DFT results

Task: estimate the PBEsol result for MoIrCuAl5 (space group P3m1).
Answer: conventional cell volume (Z = 1) 120.9 Å³

Q: What does SOGGA11 give for In2GaAlP4 (space group Cm)?
A: The unit cell volume is 369.6 Å³, the number of atoms in the cell is 16 and the volume per atom is 23.10 Å³.

Task: estimate the r2SCAN result for CsSc22C17 (space group P-1).
Answer: conventional cell volume 628.8 Å³ and number of formula units Z 1

Q: What does r2SCAN give for ScZrAl (space group P63/mmc)?
A: The unit cell volume (6 atoms) is 125.2 Å³.

Q: What does r2SCAN give for La5Fe2Ga (space group I4/mcm)?
A: The cell volume V is 896.0 Å³ and the number of atoms in the cell is 32.

Task: estimate the r²SCAN+rVV10 result for LaCu3 (space group R-3m).
Answer: conventional cell volume (hexagonal axes) 597.6 Å³ and number of formula units Z 9

Task: estimate the PBE result for Li2Ce2Si3 (space group Cmcm).
Answer: unit cell volume 542.6 Å³ and number of formula units Z 4

Task: estimate the r²SCAN+D3(BJ) result for Sn2Pt2S7Se (space group Cm).
Answer: unit-cell volume 520.8 Å³, number of formula units Z 2 and volume per atom 21.70 Å³

Task: estimate the LAK result for YScAlN3 (space group P3m1).
Answer: cell volume V 69.79 Å³ and number of formula units Z 1

Task: estimate the r2SCAN result for Mg2Pd2Bi (space group P4/mbm).
Answer: conventional cell volume (10 atoms) 188.1 Å³

Task: estimate the r²SCAN+rVV10 result for In8SbAs7 (space group F-43m).
Answer: unit cell volume 1851 Å³, number of atoms in the cell 64 and volume per atom 28.92 Å³

Task: estimate the PBE result for YFeCo3B (space group P6/mmm).
Answer: unit cell volume 149.9 Å³ and number of atoms in the cell 12